Calculations on Sc6In2ON [P4/mmm] with r2SCAN+rVV10 yield a unit cell volume (10 atoms) of 175.1 Å³ and a volume per atom of 17.51 Å³.
With r2SCAN, we obtain for Mg4CuPdGe2 [P-6m2] a unit-cell volume (Z = 1) of 141.4 Å³.
With PET-OMat-S (machine-learned potential), we obtain for Cr2TaNbC4 [P2/m] a volume of the conventional unit cell of 80.77 Å³ and a number of formula units Z of 1.
Calculations on Hf3Ti5C4S2O2 [Pm] with PBEsol yield a unit-cell volume of 191.6 Å³ and a number of atoms in the cell of 16.
With vdW-DF-cx, we obtain for LuZrZnCd [I4/mmm] a unit-cell volume of 331.1 Å³ and a number of atoms in the cell of 16.
With PET-OMAD-S (machine-learned potential), we obtain for In3B2As5 [Imm2] a volume of the conventional unit cell of 428.5 Å³ and a number of atoms in the cell of 20.
With r2SCAN+rVV10, we obtain for Na5YO4 [Pmmn] a conventional cell volume (Z = 2) of 316.6 Å³ and a volume per atom of 15.83 Å³.
With SevenNet-0 (machine-learned potential), we obtain for In7NP3As3 [R3m] a unit cell volume (hexagonal axes) of 1093 Å³ and a number of formula units Z of 3.